Lu2CdS4 (space group Fd-3m)
functional: PBE
net magnetic moment: 0.00 μB per formula unit